Simulation summary

r²SCAN run on GaCo4Fe3(101) surface (P4/mmm), terminated by half a layer of Co, with FeGa, 2 Co and 2 Fe beneath finished: work function = 4.21 eV